Computed values

rock-salt SrTe (space group Fm-3m)
functional: DFT-PBEsol
isotropically averaged linear thermal expansion coefficient (TEC) at 300 K: 15.29 10⁻⁶/K
Grüneisen parameter at 300 K: 1.458
constant-pressure heat capacity (Cp) at 300 K: 49.92 J/(mol K)
298.15 K entropy: 91.74 J/(mol K)

bcc vanadium metal (V)
functional: DFT-PBEsol
isotropically averaged linear thermal expansion coefficient (TEC) at 300 K: 8.024 10⁻⁶/K
Grüneisen parameter at 300 K: 1.533
constant-pressure heat capacity (Cp) at 300 K: 24.59 J/(mol K)
298.15 K entropy: 30.01 J/(mol K)
measured: linear thermal expansion coefficient = 8.3 10⁻⁶/K (286 to 373 K), Grüneisen parameter = 1.324 (derived from tabulated expansion, bulk modulus, density and specific heat), heat capacity = 24.9 J/(mol K) (300 K), standard entropy = 28.79 J/(mol K) (298 K)

bcc elemental chromium (Cr)
functional: DFT-PBEsol
isotropically averaged linear thermal expansion coefficient (TEC) at 300 K: 6.313 10⁻⁶/K
Grüneisen parameter at 300 K: 1.614
constant-pressure heat capacity (Cp) at 300 K: 22.54 J/(mol K)
298.15 K entropy: 22.11 J/(mol K)
measured: linear thermal expansion coefficient = 6.2 10⁻⁶/K (298 K, wrought), Grüneisen parameter = 0.94 (bcc), heat capacity = 23.5 J/(mol K) (273 to 373 K, mean over 0 to 100 C), standard entropy = 24 J/(mol K) (298 K)

thiogallate-type cadmium aluminum sulfide (CdAl2S4)
functional: PET-OMAD-S (machine-learned potential)
isotropically averaged linear thermal expansion coefficient (TEC) at 300 K: 7.702 10⁻⁶/K
Grüneisen parameter at 300 K: 0.579
constant-pressure heat capacity (Cp) at 300 K: 151.90 J/(mol K)
298.15 K entropy: 191.73 J/(mol K)

HfSnO4 (space group I41md)
functional: DFT-PBEsol
isotropically averaged linear thermal expansion coefficient (TEC) at 300 K: 2.773 10⁻⁶/K
Grüneisen parameter at 300 K: 0.663
constant-pressure heat capacity (Cp) at 300 K: 115.14 J/(mol K)
298.15 K entropy: 117.66 J/(mol K)

B1 strontium monosulfide (SrS)
functional: PET-OMAD-S (machine-learned potential)
isotropically averaged linear thermal expansion coefficient (TEC) at 300 K: 14.30 10⁻⁶/K
Grüneisen parameter at 300 K: 1.498
constant-pressure heat capacity (Cp) at 300 K: 48.26 J/(mol K)
298.15 K entropy: 69.02 J/(mol K)
measured: linear thermal expansion coefficient = 14 10⁻⁶/K (rock salt, 298 K), heat capacity = 48.7 J/(mol K) (298 K), standard entropy = 69.1 J/(mol K) (298 K)

rock-salt TiB (space group Fm-3m)
functional: PET-OMAD-S (machine-learned potential)
isotropically averaged linear thermal expansion coefficient (TEC) at 300 K: 6.656 10⁻⁶/K
Grüneisen parameter at 300 K: 1.244
constant-pressure heat capacity (Cp) at 300 K: 37.34 J/(mol K)
298.15 K entropy: 31.54 J/(mol K)
measured: TiB (Pnma): linear thermal expansion coefficient = 8.6 10⁻⁶/K, standard entropy = 30 J/(mol K) (298 K)

AlAg intermetallic (space group P4/mmm, tetragonal)
functional: DFT-PBEsol
isotropically averaged linear thermal expansion coefficient (TEC) at 300 K: 20.52 10⁻⁶/K
Grüneisen parameter at 300 K: 2.586
constant-pressure heat capacity (Cp) at 300 K: 50.16 J/(mol K)
298.15 K entropy: 74.76 J/(mol K)